monoclinic HfO₂ (space group #14), pair made of N incorporated on the O sublattice and a Cu interstitial (N_{O}–Cuᵢ) by PBE0 (remark: N_O–Cu_i(+5) may not be converged; the host may rearrange around N_O(+3)) => association energy (positive = bound) for (N_{O}–Cuᵢ)⁺⁵ from N_{O}⁺³ + Cuᵢ⁺² -1.01 eV
CaCuTeF (space group #129) by LDA => hole conductivity effective mass (directional harmonic mean) 0.440 m0
Y₂Co₂In (space group #71) by r2SCAN => heat of formation -0.3 eV/atom
Hg₃SnTe₂F₆ (space group #12) by r²SCAN+rVV10 => computed electronic band gap 2.7 eV
ZrVSi (space group P4/nmm) by r2SCAN => net transport spin polarization along the majority-spin direction 0.00 %, minimum plasma frequency over all directions 2.30 eV, intraband plasma frequency maximised over crystal directions 3.77 eV, ρ0λ 18.7 10⁻¹⁶ Ω m², best-axis ρλ product 15.0 10⁻¹⁶ Ω m², highest ρλ among the transport axes 37.9 10⁻¹⁶ Ω m²
TiAgPtAl (space group I-4m2) by SevenNet-0 (machine-learned potential) => C11 182.3 GPa, C12 142.1 GPa, C13 157.6 GPa, C33 160.4 GPa, C44 10.81 GPa
skutterudite IrP₃ (space group #204) by r2SCAN => E_hull 0.0 meV/atom, cohesive energy of the solid 5.07 eV/atom, volumetric mass density 7.28 g/cc, ΔHf (incl. SOC) -0.740 eV/atom [measured: density = 7.36 g/cm³ (skutterudite, 298 K, X-ray density)]
NbFe₂ (space group #227) by PBEsol => heat of formation -0.2 eV/atom [measured: NbFe2 (P63/mmc): formation enthalpy = -14.7 kcal/mol (298 K)]
Y₄C₂SeS (space group #160) by r2SCAN => heat of formation -1.4 eV/atom
Y₄C₅ (space group #55) by r2SCAN => hyperbolic window width ΔE 0.00 eV, C* 1, L* 62, color coordinate a* 0.00, CIE b* 1, minimum ħω_p over polarizations 2.60 eV
La₆YAg₅ (space group #65) by r2SCAN => product of resistivity and electron mean free path along the least favourable axis 30.3 ×10⁻¹⁶ Ω m²
TaRuAs (space group #216), vacant As site (Va_{As}), defect formation energy minimized over growth conditions by r²SCAN with HSE06 band edges => formation energy at the VBM for charge state +1 3.75 eV, formation energy at the VBM for charge state 0 4.49 eV, formation energy at the VBM for charge state -1 5.33 eV, formation energy at the VBM for charge state -2 6.38 eV, formation energy at the VBM for charge state -3 7.53 eV
CdI2-type NiO₂, uniaxially strained by +3% along [0001] by LAK => electron band mass 0.91 m0
wurtzite ZnO (space group P63mc), Cu on Zn's site next to interstitial Zn by HSE06 => association energy (positive = bound) for Fermi energy at mid-gap 1.26 eV, association energy (positive = bound) for Fermi energy at the conduction band edge 2.53 eV, association energy (positive = bound) for neutral defects 2.53 eV
wurtz-stannite Li₂CdSnS₄, In incorporated on the Cd sublattice (In_{Cd}), defect formation energy minimized over growth conditions by r²SCAN with HSE06 band edges (remark: further charges may be stable) => defect formation enthalpy with the Fermi energy at midgap -0.18 eV
AgZnGa (space group #12) by r2SCAN => electron occupation of the 4p subshell per gallium atom 2.6, occupied Ga 4p band center relative to the Fermi level -3.38 eV
LT-Li₆PS₅I, neutral vacant I site (Va_{I}), I-rich regime by r2SCAN => formation enthalpy 2.7 eV
YIr₂Al₉ (space group #141) by r2SCAN => product of resistivity and electron mean free path along the least favourable axis 41.6 ×10⁻¹⁶ Ω m²
InV₂O₆ (space group #2) by r2SCAN => θCW 48 K
MnRh₂IrO₈ (space group #65) by r²SCAN+U => volume-normalised absorption cross-section of a small spherical particle in water over 400–700 nm 13 μm²/μm³, volume-normalised absorption cross-section of a small spherical particle in water over 700–1350 nm 10 μm²/μm³
La₃CuSnSe₇ (space group #173), Zr incorporated on the La sublattice (Zr_{La}), defect formation energy minimized over growth conditions by r²SCAN+rVV10 with HSE06 band edges => defect formation enthalpy with the Fermi energy at midgap 1.25 eV
Ag₂Al₂Se₃S (space group #5), N incorporated on the Se sublattice (N_{Se}), 4c lattice site at (0.25, 0.73, 0.72) in reduced coordinates by HSE06 (remark: further charges may be stable) => (−1/0) defect level above the top of the valence band 0.33 eV, (−1/0) defect level below the bottom of the conduction band 2.17 eV
alpha-NaSbS₂, native Sb interstitial (Sbᵢ), defect formation energy minimized over growth conditions by r²SCAN with HSE06 band edges (remark: further charges may be stable) => formation energy at the VBM for charge state +2 1.76 eV, formation energy at the VBM for charge state +1 1.85 eV, formation energy at the VBM for charge state 0 2.31 eV, formation energy at the VBM for charge state -1 3.01 eV
Sc2RhGe3 (space group Cm) by r2SCAN => DOS at the Fermi level 0.51 per eV per atom